Computed values

SbAs3N4O4 in P1; PBEsol; volume 16 Å³/atom
ScZr2Se in Cmcm; r²SCAN; states at the Fermi level per eV per atom of its element (Sc 3d) 0.60; states at the Fermi level per eV per atom of its element (Zr 4d) 0.65; states at the Fermi level per eV per atom of its element (Se 4p) 0.056
calcium niobium oxide Ca2Nb3O8 in C2/m; r²SCAN shifted to the HSE06 gap; refractive index at 589 nm (along c) 0.75; refractive index at 589 nm (at 36° from a) 2.10; refractive index at 589 nm (at 29° from b) 2.40
NbW3Mo6 intermetallic in P21/m; r²SCAN; electrons per atom (filled shells, Nb 4d) 4.1; band centre from the Fermi level (filled shells, Nb 4d) -2.56 eV; electrons per atom (filled shells, W 5d) 4.8; band centre from the Fermi level (filled shells, W 5d) -3.01 eV; electrons per atom (filled shells, Mo 4d) 5.2; band centre from the Fermi level (filled shells, Mo 4d) -2.84 eV
C26H18Br4CuN4O2 in P-1; r²SCAN+rVV10; electron mass (at 2° from c) 19 m_e
La2NiCuZn4 intermetallic in Amm2; r²SCAN (remark: metallic, and in good metals electrons carry most of the heat); bulk over shear modulus 2.57; longitudinal sound speed 3.92 km/s; transverse sound speed 1.99 km/s; mean sound speed 2.23 km/s; Debye temperature 250 K; minimum lattice thermal conductivity 0.62 W/(m K)
ordered In0.5Ga0.5Sb0.5As0.5 in P3m1; r²SCAN+rVV10; volume 28 Å³/atom
FeSbTe in Pmn21; r²SCAN; formation energy 0.0 eV/atom
lanthanum platinum aluminum germanide LaPtAl4Ge2 in R-3m; r²SCAN; elastic constant (C11) 179 GPa; elastic constant (C12) 55.9 GPa; elastic constant (C13) 48.7 GPa; elastic constant (C33) 169 GPa; elastic constant (C44) 49.2 GPa; elastic constant (C14) 13.2 GPa
SrGa2Te2Se2 (023) in Cccm; r²SCAN (remark: may be polar); surface energy 0.3 J/m2
Na2BeGeAs2 in P3m1, neutral As vacancy (next to 3 Ge), 54-atom cell, from the pure elements; r²SCAN+rVV10 (remark: doubtful: it includes the strain energy of another functional's geometry); formation energy 2.6 eV
GdTi0.75Ga0.25O3 in Pnma, random alloy; r²SCAN+U; mean nearest neighbour distances (Ti–O) 2.05 Å; mean nearest neighbour distances (Ga–O) 2.00 Å
AcH(CN2) in Cmcm; r²SCAN shifted to the HSE06 gap; refractive index at 589 nm (along a) 1.96; refractive index at 589 nm (along b) 2.40; refractive index at 589 nm (along c) 1.96
PtRh2Cu intermetallic in Cmmm; r²SCAN; formation energy 0.0 eV/atom
VFeRu2 intermetallic in Fm-3m; r²SCAN (remark: metallic, and in good metals electrons carry most of the heat); bulk over shear modulus 2.04; longitudinal sound speed 6.61 km/s; transverse sound speed 3.60 km/s; mean sound speed 4.02 km/s; Debye temperature 505 K; minimum lattice thermal conductivity 1.4 W/(m K)
amorphous silicon-carbon-nitrogen-hydrogen (55 at.% Si, 12 at.% C, 28 at.% N and 5 at.% H, density 2.424 g/cm³); r²SCAN+rVV10 (remark: a learned potential made the glass); mean Born charge (C) -2.56 e; mean Born charge (H) -0.54 e; mean Born charge (N) -2.98 e; mean Born charge (Si) 2.10 e
Ca2ScAg2 in P4/mbm; r²SCAN; daylight through a 10 nm film 32 %; width of hyperbolic range 0.00 eV; mean interband ε2 from 800 to 2500 nm 42
WIr2Co intermetallic in Amm2; PBEsol; volume 13 Å³/atom
MnPtAl intermetallic in P63/mmc; r²SCAN; field gradient Vzz (Mn) -1.80 ×10²¹ V/m²; field gradient's asymmetry (Mn) 0.01; quadrupole coupling size (Mn) 14.4 MHz; highest NQR line (Mn) 4.31 MHz; field gradient Vzz (Al) 3.20 ×10²¹ V/m²; field gradient's asymmetry (Al) 0.00
C18H16ClN2OP in P-1; r²SCAN+rVV10; distance to the next valence band 0.00 eV
C6H5N3O4 in P-1; r²SCAN+rVV10; hole mass (at 20° from [1−10]) 8.6 m_e; hole mass (at 9° from [11−1]) 14 m_e
Rb2UTaO6 in Fm-3m; HSE06; calculated band gap 3.8 eV
zinc-blende ZnSe, Zr interstitial migration, charge state +1, unpaired electrons: 3; HSE06 (remark: The search reached its limit of time before it had tried every likely hop, so a lower path is likelier than usual; If the spin changes on the way, to 1 unpaired electrons, the barrier in r2SCAN could be as low as 0.78 eV; this method missed its lab check); migration barrier (in all three dimensions) 1.71 eV
BeZnSi2As4 in I-4, Zn vacancy, in the growth that favours it most; r²SCAN with HSE06 band edges (remark: further charges may be stable); formation energy with Fermi level at valence band top (charge +2) 2.56 eV; formation energy with Fermi level at valence band top (charge +1) 2.85 eV; formation energy with Fermi level at valence band top (charge -1) 2.92 eV; formation energy with Fermi level at valence band top (charge -2) 3.12 eV